DFT results

We ran r2SCAN meta-GGA on rhombohedral RaMoF₆ [R3̄m] ((112̄0)-plane biaxial strain: -1%) and found that its net moment is 0.2 μB per atom. When tetragonal KMnBrCl₂ [P4/mmm] is calculated with r2SCAN+U+rVV10, the net moment is 0.0 μB per atom. We ran r2SCAN meta-GGA on hexagonal LaHfN₂ [P6₃/mmc] and found that its net moment is 0.0 μB per atom. When trigonal EuBr₂ [P3̄m1] is calculated with r2SCAN+rVV10, the net moment is 2.3 μB per atom. We ran r2SCAN meta-GGA on orthorhombic FeP₄ [C222₁] and found that its net moment is 0.0 μB per atom. When Sr4NbVO8 [Cmmm] is calculated with r2SCAN+U, the net moment is 0.0 μB per atom. We ran r2SCAN meta-GGA on monoclinic Hg₂CdTeSeS [Cc] and found that its net moment is 0.0 μB per atom. When monoclinic PdS₂ [P2₁/c] is calculated with r2SCAN+rVV10, the net moment is 0.0 μB per atom.